{"compound": "Ag2AlCu", "space_group": "P3m1", "method": "EAM (force field)", "conventional cell volume (4 atoms) [Å³]": 63.31}
{"compound": "ReSTe", "space_group": "R3m", "method": "PBE+D3(BJ)", "unit cell volume (hexagonal axes, Z = 3) [Å³]": 180.8, "volume per atom [Å³]": 20.09}
{"compound": "zinc oxide", "space_group": "F-43m", "method": "GGA-PBEsol", "unit-cell volume [Å³]": 94.11, "number of atoms in the cell": 8}
{"compound": "Ge3C2", "space_group": "Imm2", "method": "GFN1-xTB (tight binding)", "volume of the conventional unit cell (20 atoms) [Å³]": 290.4}
{"compound": "PbS3SeSn2Zn", "space_group": "Cm", "method": "r²SCAN+rVV10+SOC", "unit cell volume (16 atoms) [Å³]": 405.8}
{"compound": "argutite (germanium dioxide)", "method": "SevenNet-0 (machine-learned potential)", "volume of the conventional unit cell [Å³]": 58.49, "number of atoms in the cell": 6, "volume per atom [Å³]": 9.748}
{"compound": "Ca2InPdPt", "space_group": "C2", "method": "HSE", "unit-cell volume (Z = 4) [Å³]": 461.5}
{"compound": "Nb4W2RuCu", "space_group": "R-3m", "method": "SevenNet-0 (machine-learned potential)", "unit cell volume (hexagonal axes, Z = 3) [Å³]": 395.6}
{"compound": "nickelskutterudite (As3Ni)", "space_group": "Im-3", "method": "GGA-PBE", "unit cell volume (Z = 8) [Å³]": 609.5}
{"compound": "Li3Pd2Pt", "space_group": "P-62m", "method": "r²SCAN", "volume of the unit cell [Å³]": 81.90, "number of formula units Z": 1, "volume per atom [Å³]": 13.65}
{"compound": "Co5Fe3", "space_group": "Cmmm", "method": "r²SCAN", "cell volume V (16 atoms) [Å³]": 180.8}
{"compound": "F11PPb2Sr", "space_group": "P1", "method": "r²SCAN+rVV10", "conventional cell volume (Z = 1) [Å³]": 235.8}
{"compound": "LaNi2Pd3", "space_group": "P6/mmm", "method": "N12", "conventional cell volume (Z = 1) [Å³]": 99.02}
{"compound": "In4SSeSn2", "space_group": "I-4", "method": "BEEF-vdW", "unit cell volume [Å³]": 552.3, "number of formula units Z": 2, "volume per atom [Å³]": 34.52}
{"compound": "ReV", "space_group": "R-3m", "method": "SOGGA", "conventional cell volume (hexagonal axes, Z = 3) [Å³]": 83.71, "volume per atom [Å³]": 13.95}
{"compound": "A-type Lu2O3", "space_group": "P-3m1", "method": "PET-OMAD-S (machine-learned potential)", "conventional cell volume (Z = 1) [Å³]": 61.57}
{"compound": "CrPbSi", "space_group": "C2", "method": "SevenNet-l3i5 (machine-learned potential)", "unit cell volume [Å³]": 338.4, "number of formula units Z": 6, "volume per atom [Å³]": 18.80}
{"compound": "Li2Zn3SiSb4", "space_group": "I-42m", "method": "GGA-PBEsol", "unit cell volume (Z = 2) [Å³]": 466.0}
{"compound": "Ir3Mn", "space_group": "P6_3/mmc", "method": "SevenNet-0 (machine-learned potential)", "remark": "not the ground state", "unit-cell volume (Z = 2) [Å³]": 110.9}
{"compound": "BaGa2Si2", "space_group": "P-3m1", "method": "r²SCAN", "unit cell volume (Z = 1) [Å³]": 119.6}
{"compound": "Co2FeAl", "space_group": "Fm-3m", "method": "r²SCAN", "conventional cell volume (Z = 4) [Å³]": 181.1, "volume per atom [Å³]": 11.32}
{"compound": "B7Pd36", "space_group": "C2", "method": "r²SCAN", "volume of the unit cell (86 atoms) [Å³]": 1195}
{"compound": "Hg2SeTe", "space_group": "P3m1", "method": "AM05", "volume of the unit cell [Å³]": 132.4, "number of formula units Z": 1}
{"compound": "C4Ta3Ti2V", "space_group": "C2", "method": "HSE", "cell volume V [Å³]": 243.9, "number of atoms in the cell": 20}
{"compound": "Ca2Hf2O7Sr", "space_group": "I4/mmm", "method": "GGA-PBEsol", "volume of the conventional unit cell [Å³]": 334.3, "number of formula units Z": 2, "volume per atom [Å³]": 13.93}
{"compound": "Rb2Au2Se3S", "space_group": "Amm2", "method": "HSE", "conventional cell volume (16 atoms) [Å³]": 478.9}
{"compound": "CdCl2-type nickel chloride", "space_group": "R-3m", "method": "BEEF-vdW", "unit-cell volume (hexagonal axes, 9 atoms) [Å³]": 195.2}
{"compound": "AgO2Pt", "space_group": "C2/m", "method": "r²SCAN", "unit-cell volume [Å³]": 210.6, "number of formula units Z": 4}
{"compound": "Na2RuSbO6", "space_group": "R-3", "method": "r²SCAN", "unit-cell volume (hexagonal axes, Z = 6) [Å³]": 754.8}
{"compound": "manganese nitrate", "space_group": "Pa-3", "method": "r²SCAN+rVV10", "unit cell volume (36 atoms) [Å³]": 434.9}
{"compound": "Fr2I6InLu", "space_group": "Fm-3m", "method": "r²SCAN", "cell volume [Å³]": 1989, "number of atoms in the cell": 40}
{"compound": "HfInIrMg", "space_group": "F-43m", "method": "PET-OMAD-S (machine-learned potential)", "cell volume [Å³]": 280.2, "number of atoms in the cell": 16}